Computed values

Within DFT-r2SCAN, LaRu2GaC [Cmcm] is found to have a states at the Fermi level per eV per atom of its element (La 5d) of 0.64, a states at the Fermi level per eV per atom of its element (La 4f) of 0.095, a states at the Fermi level per eV per atom of its element (Ru 4d) of 1.29, a states at the Fermi level per eV per atom of its element (Ga 4s) of 0.043, a states at the Fermi level per eV per atom of its element (Ga 4p) of 0.42 and a states at the Fermi level per eV per atom of its element (C 2p) of 0.22.